Calculated properties

Within DFT-r2SCAN, triclinic AgBi6O20P4 (space group P-1, triclinic) is found to have a μ_0M_s of 0.028 T.
Within DFT-r2SCAN, tetragonal Pt7MnCa2P3 (space group I-4m2, tetragonal) is found to have a μ_0M_s of 0.26 T and a Fermi-level spin polarization of 22 %.
trigonal NiAg2Rb3Cl8 (space group P-3m1, trigonal) was studied in r2SCAN+U+rVV10, where its μ_0M_s equals 0.030 T and its Fermi-level spin polarization equals 100 %.
Within DFT-r2SCAN, orthorhombic SnMnSb (space group Fddd, orthorhombic) is found to have a μ_0M_s of 0.58 T and a Fermi-level spin polarization of -23 %.
Within r2SCAN+rVV10, triclinic V2TaHg2S6 (space group P-1, triclinic) is found to have a μ_0M_s of 0.16 T and a Fermi-level spin polarization of 82 %.
Within r2SCAN+U, monoclinic TiLiSi2O6 (space group C2/c, monoclinic) is found to have a μ_0M_s of 0.11 T.
tetragonal Fe2MnV (space group P4/mmm, tetragonal) was studied in DFT-r2SCAN, where its μ_0M_s equals 1.24 T and its Fermi-level spin polarization equals 0.0 %.
rhombohedral V2EuSr2O8 (space group R-3m, rhombohedral) was studied in DFT-r2SCAN, where its μ_0M_s equals 0.45 T.
rhombohedral bismuth dioxide (space group R3m, rhombohedral) was studied in DFT-r2SCAN, where its μ_0M_s equals 0.14 T and its Fermi-level spin polarization equals -92 %.
Within r2SCAN+U, RbTiP2O7 (space group P21/c) is found to have a μ_0M_s of 0.075 T.
Within r2SCAN+U, monoclinic CrH2P3O10 (space group P21/c, monoclinic) is found to have a μ_0M_s of 0.19 T.
Within DFT-r2SCAN, cubic Ru4ScY (space group F-43m, cubic) is found to have a μ_0M_s of 0.071 T and a Fermi-level spin polarization of -42 %.
tetragonal Cu2Sr3O7 (space group I4/mmm, tetragonal) was studied in DFT-r2SCAN, where its μ_0M_s equals 0.021 T and its Fermi-level spin polarization equals -37 %.
Within DFT-r2SCAN, rhombohedral AuPt2Ni (space group R-3m, rhombohedral) is found to have a μ_0M_s of 0.30 T and a Fermi-level spin polarization of -25 %.
orthorhombic Pt13Co3 (space group Amm2, orthorhombic) was studied in DFT-r2SCAN, where its μ_0M_s equals 0.57 T and its Fermi-level spin polarization equals -35 %.
tetragonal RuNiVGe (space group I-4m2, tetragonal) was studied in DFT-r2SCAN, where its μ_0M_s equals 0.22 T and its Fermi-level spin polarization equals 83 %.